ZnGa2Te3Se (P1) by r²SCAN+rVV10 -> electron effective mass me* at 11° to [11−1] 0.17 m0, electron effective mass me* at 22° to [011] 0.19 m0, electron effective mass me* at 24° to [1−11] 0.42 m0
Ba4AsPO (Cmcm, No. 63) by r²SCAN+rVV10 -> VB1–VB2 splitting 0.00 eV
ScPt2Ga (P63/mmc, No. 194) by r²SCAN -> V/N 17 Å^3/atom
monoclinic hafnium dioxide, O_i–Sn_Hf pair by HSE (remark: shallow levels aren't counted) -> highest stable q 2 e
Mn3Ta2O8 (I41/a, No. 88) by r²SCAN+U -> ΔHf -2.7 eV/atom
Sr(H2S)(SH)2 (Pmc21, No. 26) by r²SCAN+rVV10 -> valence-band density-of-states effective mass 9.9 m0, NV (300 K) 7.8e+20 cm⁻³, VB1–VB2 splitting 0.00 eV
Pnma SrCaGe(100) on Fm-3m SrS(100) by r²SCAN+rVV10 -> work of separation per unit area 0.66 J m-2, shortest film–substrate distance 2.79 Å, interface dipole 0.24 eV
Ti6Ir7Al16 (Fm-3m), (100) surface, ending in 4 Al over Ti and, on the other side, ending in 4 Al over Ti4Ir3 by r²SCAN -> mean surface energy γ 2.09 J m-2, mean tensile surface stress averaged over in-plane directions 1.3 N/m
C18H10F2N2O (P-1, No. 2) by HSE -> theoretical smallest direct gap 3.78 eV, theoretical band gap with SOC 3.78 eV
W2NiRh2Ir3 (Amm2, No. 38) by r²SCAN -> theoretical band gap Eg 0.0 eV
HgSe2·2NH3 (P-1) by r²SCAN+rVV10 -> V/N 13 Å^3/atom
IrCu (P4/nmm) by optB86b-vdW -> K0 227 GPa
EuCr2As2 (I4/mmm, No. 139) by r²SCAN -> main component Vzz of the EFG tensor at Eu -2.87 ×10²¹ V/m², EFG asymmetry parameter η at the Eu site 0.20, Eu NQCC (absolute value) 62.8 MHz, highest NQR transition frequency for Eu 18.7 MHz, main component Vzz of the EFG tensor at Cr 2.16 ×10²¹ V/m², EFG asymmetry parameter η at the Cr site 0.26
GaSb/Al0.25Ga0.75Sb on GaSb(001) by HSE06 with spin–orbit coupling -> Ec(Al0.25Ga0.75Sb) - Ec(GaSb) 0.178 eV, Ev(GaSb) - Ev(Al0.25Ga0.75Sb) 0.112 eV, theoretical Eg(GaSb) 0.589 eV, theoretical Eg(Al0.25Ga0.75Sb) 0.880 eV
niobium tin carbide MAX phase(10-10) slab, Sn (out of Nb2Sn) termination above 2 Nb (out of Nb2Sn) and 2 C by r²SCAN -> workfunction 3.7 eV
LaAgTiO4 (P4/nmm, No. 129), electrons in the conduction band by r²SCAN with spin–orbit coupling -> largest ratio of power factor to scattering time at room temperature 3.7 ×10¹⁰ W/(m K² s), largest ratio of power factor to scattering time at 600 K 8.3 ×10¹⁰ W/(m K² s), largest ratio of power factor to scattering time at 900 K 13 ×10¹⁰ W/(m K² s)